DFT results

| Compound | Space group | Case | Theory | Orientation-averaged phonon thermal conductivity at 300 K [W m⁻¹ K⁻¹] | Lattice thermal conductivity perpendicular to the c axis at 300 K [W m⁻¹ K⁻¹] | Lattice thermal conductivity κ_L along c at 300 K [W m⁻¹ K⁻¹] | Average lattice thermal conductivity of the isotopically pure crystal at 300 K [W m⁻¹ K⁻¹] | experiment |
|---|---|---|---|---|---|---|---|---|
| gallium nitride | P4_2/mnm, no. 136 | pressure: 12 GPa | PET-MAD-S 1.6 (machine-learned potential) | 134.4 | 120.0 | 163.4 | 147.0 | GaN (P63mc): thermal conductivity = 2 W/(cm K) (single crystal, 1e+18 carriers per cm³, in the basal plane, 298 K, n-type, laser flash); GaN (P63mc) at ambient pressure: thermal conductivity = 200 W/(m K) (along c); GaN (phase not stated) at ambient pressure: thermal conductivity = 2.3 W/(cm K) (single crystal, freestanding bulk, low dislocation density) |